{"compound": "rhombohedral Hg3ZnSe4 (mercury zinc selenide)", "space_group": "R3m", "system": "under biaxial strain of -1% in the (11-20) plane", "method": "r²SCAN", "softest optical mode frequency at q = 0 (negative if unstable) [cm⁻¹]": 15.77}
{"compound": "tetragonal intermetallic TiPtNi2", "space_group": "P4/mmm", "method": "PET-OMat-S (machine-learned potential)", "softest optical mode frequency at q = 0 (negative if unstable) [cm⁻¹]": 149.9}